DFT results

We ran r²SCAN on Nb3NiSi2 in Cmcm and found that its formation energy from the elements is -0.61 eV per atom.